Simulation summary

Within DFT-r2SCAN, Cs2Hg3PbBi4 (P-4m2) is found to have a solar absorptance αs (flat surface) of 52 %, a plasmonic figure of merit −ε′/ε″ at 633 nm of 0.00, a reflectance at 633 nm of 43 %, a visible light transmission (VLT) at 10 nm film thickness of 33 %, a polarised reflectance contrast ΔR at 633 nm of 1 points and a ratio of the second-largest to the largest principal plasma energy of 0.89.